| Compound | Space group | Functional | Splitting of the top two valence bands [eV] |
|---|---|---|---|
| C13H22O4 | P-1 | r²SCAN+rVV10 | 0.09 |
| monoclinic C18H18O2S2 | P21/c, No. 14 | r²SCAN+rVV10 | 0.00 |
| orthorhombic Cs2LiAsS4 | Fddd, No. 70 | r²SCAN+rVV10 | 0.00 |
| monoclinic LiTl3Zr2S6 | C2/m, No. 12 | r²SCAN | 0.91 |
| cubic CsBaRhH6 | F-43m, No. 216 | r²SCAN | 0.00 |
| monoclinic CsRh2F7 | C2/c, No. 15 | r²SCAN | 0.00 |
| Cs3ZnF5 | I4/mcm | r²SCAN | 0.00 |
| hexagonal Cs2Pt | P63/mmc, No. 194 | r²SCAN | 0.00 |
| FrBi4F13 | I-4 | r²SCAN | 0.13 |
| triclinic C20H14O2 | P-1, No. 2 | r²SCAN+rVV10 | 0.00 |
| tetragonal K3AuBr2 | I4/mmm, No. 139 | r²SCAN+rVV10 | 0.88 |
| trigonal Mo2Te3Se | P3m1, No. 156 | r²SCAN+rVV10 | 0.39 |
| orthorhombic SrZn2Ti2O7 | Imm2, No. 44 | r²SCAN | 0.52 |
| rhombohedral MgCdTe2 | R3m, No. 160 | r²SCAN+rVV10 | 0.00 |
| rhombohedral Rb4Pm3HoS8 | R-3m, No. 166 | r²SCAN+rVV10 | 0.00 |
| ilmenite-type TlSbO3 | - | r²SCAN+rVV10 | 1.67 |